First-principles data

r2SCAN+rVV10 run on amorphous Ge17S51Te32 (remark: a learned potential made the glass) finished: dens. = 3.850 g cm⁻³, modulus of elasticity in tension = 17.543 GPa, mean coordination = 2.387, mean bond length = 2.380 Å, formation energy per atom = -0.087 eV/atom
r2SCAN+U run on Yb₂Be₂NiSi₂O₁₀ in P2₁/c finished: Si 3p orbital occupancy per atom = 0.9, barycentre of the filled part of the Si 3p band referenced to the valence band edge E_v = -5.11 eV, O 2p orbital occupancy per atom = 5.1, barycentre of the filled part of the O 2p band referenced to the valence band edge E_v = -3.26 eV
r²SCAN run on Gd2HgC2 in C2/c finished: C–C nearest-neighbor distance = 1.34 Å, distance between the nearest gadolinium and carbon atoms = 2.34 Å, distance between the nearest gadolinium and mercury atoms = 3.11 Å
r2SCAN+U run on CaCrF₅ (calcium chromium fluoride) in C2/c, absolute temperature 300 K finished: lattice thermal conductivity (k_L) = 3.0 W/mK, κ_lat without phonon-isotope scattering = 3.0 W/mK, phonon thermal conductivity κ_ph in grains of size 100 nm = 2.7 W/mK, phonon thermal diffusivity D_ph = 1.2 mm²/s, volumetric heat capacity at constant volume = 2.43 MJ/(m³ K), heat-capacity-weighted anharmonic linewidth-to-frequency ratio in percent = 5.3
r²SCAN run on Ca₂(PO₄)Br in Pbcm finished: ΔH_f = -3.01 eV/atom
r²SCAN run on Rb₂LiAlF₆ (rubidium lithium aluminum fluoride) in P3̄m1, Si incorporated on the Al sublattice (SiAl), 1 out of 6 (remark: doubtful) finished: total spin magnetic moment of the cell = 0.157 μB, largest local magnetic moment (spin contribution) = 0.003 μB
r2SCAN shifted to the HSE06 gap run on Hf₂Ir₂BiSb (hafnium iridium bismuth antimonide) in Pm finished: n (E ∥ b, λ = 589 nm) = 4.31, refractive index at 589 nm nearly parallel to a* = 4.37, refractive index (589 nm, 7° from c) = 4.39
r2SCAN+rVV10 run on Ti₃O(0001)/LaP(100) interface (remark: this method failed a lab check: work of separation) finished: interface separation energy = 2.34 J/m²
r2SCAN+rVV10 run on non-crystalline 42SiO₂-32TiO₂-26GeO₂ (mol%) (remark: a learned potential made the glass; this method failed its lab check; its conductivities tend to be low) finished: κ_AF(100 K) = 0.432 W/mK, κ_AF(150 K) = 0.578 W/mK, κ_AF(200 K) = 0.674 W/mK, κ_AF(250 K) = 0.743 W/mK, κ_AF(400 K) = 0.865 W/mK, κ_AF(500 K) = 0.909 W/mK
r²SCAN run on Ti5Re4Rh in P4/mmm finished: electronic DOS at the Fermi energy = 0.54 per eV per atom
r2SCAN+rVV10 shifted to the HSE06 gap run on CsHg3Cl7 in C2/m finished: RI at 589 nm (vibration direction 40° from a) = 1.83, n (E ∥ b, λ = 589 nm) = 1.96, refractive index (589 nm, 36° from c) = 2.15
r²SCAN run on LaCu2Si2 in I4/mmm, (103) surface, ending in Cu over Si finished: vacuum work function = 3.84 eV
r²SCAN run on AgBi₂TaO₆ (silver bismuth tantalum oxide) in P2₁/c (remark: has imaginary modes) finished: min. phonon freq. (imag. as negative) = -25 cm^-1, maximum phonon frequency = 812 cm^-1
HSE run on bixbyite diindium trioxide, As incorporated on the O sublattice (AsO) (remark: further charges may be stable) finished: (3+/+) thermodynamic transition level above the valence band edge = 1.95 eV, (3+/+) thermodynamic transition level below the conduction band edge = 0.64 eV
r²SCAN run on Mg₂Cu₃ intermetallic in Cmce finished: lightness (L*) = 91, a* (CIELAB colour) = 1, CIELAB b* = 11, CIELAB chroma = 11
r2SCAN, with independent particles run on V₇Co₆ intermetallic in R3̄m finished: extinction coefficient κ of the film at a wavelength of 193 nm = 2.44, film n at 193 nm = 0.82